Calculated properties

With r2SCAN+rVV10 with HSE06 band edges, we obtain for In vacancy in AgCdInSe3 (space group Cm) (in the growth that favours it most) (remark: further charges may be stable) a ΔH$_{f}$ (E$_{F}$ = E$_{VBM}$ + E$_{g}$/2) of 2.16 eV.
Calculations on Be$_{2}$ZnSe$_{3}$ (space group Cc) with PBEsol+D3(BJ) yield a formation energy of -0.71 eV/atom.
Calculations on C5H4Cl2N2O (space group Pna21) with r2SCAN+rVV10 yield a shortest C–H bond length of 1.08 Å, a shortest C–N bond length of 1.32 Å, a shortest C–O bond length of 1.35 Å and a shortest C–Cl bond length of 1.72 Å.
Calculations on ThCu2Sb2 (space group P-3m1) (+1.5% biaxial strain in the (0001) plane) with DFT (r2SCAN) yield a DOS within ~0.2 eV of E$_{F}$ of 0.078 states/eV per atom, an energy difference ΔE with respect to the unstrained lattice of 5.638 meV atom⁻¹ and a ⟨σ$_{∥}$⟩ (tension positive) of 2.620 GPa.
With optB86b-vdW, we obtain for PdNiB2 (space group Pmn21) a cell volume per atom of 9.3 Å3/atom.
Calculations on O vacancy in Ba2BiSbO6 (space group R-3) with DD-RSH-CAM yield a trap level E$_{t}$ − E$_{v}$ (2+/0) of 1.98 eV, a trap depth E$_{c}$ − E$_{t}$ (2+/0) of 1.56 eV and a trap level E$_{t}$ − E$_{v}$ (0/2-) of 2.99 eV.
With DFT (r2SCAN), we obtain for SrLaIn2 (space group Pmmm) a Bader volume averaged over Sr sites of 22.0 Å^3, a Bader volume averaged over La sites of 26.4 Å^3 and a Bader volume averaged over In sites of 39.7 Å^3.
Calculations on the strontium vacancy in NASICON-type SrZr$_{4}$(PO$_{4}$)$_{6}$ with r2SCAN with HSE06 band edges (remark: further charges may be stable) yield a number of unpaired spins in charge state -1 of 1 and a number of unpaired spins in charge state -2 of 0.00.
With DFT (r2SCAN), we obtain for PrCuSb$_{2}$ (space group P4/nmm) an ε″ (interband, 0.5 eV) of 21, an ε″ (interband, 0.75 eV) of 23, an ε″ (interband, 1 eV) of 17, an ε″ (interband, 1.25 eV) of 14, an ε″ (interband, 1.5 eV) of 15 and an ε″ (interband, 2 eV) of 16.
Calculations on SrMg2As2 (space group P-3m1) with DFT (r2SCAN) yield a calculated electronic band gap of 1.71 eV.
With DFT (r2SCAN), we obtain for Lu$_{3}$TaO$_{7}$ (space group C222$_{1}$) (remark: has imaginary modes) a most imaginary phonon frequency of -12 1/cm, a high-frequency edge of the phonon DOS of 913 1/cm and a highest longitudinal-optic mode frequency at the Brillouin zone centre of 913 1/cm.
Calculations on PbTeO$_{3}$ (space group P4$_{1}$) with DFT (r2SCAN) yield a largest longitudinal component of the piezoelectric stress tensor in any direction of 0.16 C/m2, a maximum longitudinal piezoelectric strain coefficient of 6.8 pC/N, a largest shear piezoelectric strain coefficient of 15.1 pC/N, a magnitude of the hydrostatic piezoelectric coefficient d$_{h}$ of 8.6 pC/N, a max. longitudinal piezo voltage constant g of 26.6 mV m/N and a square of the maximum thickness-mode electromechanical coupling factor of 0.2 %.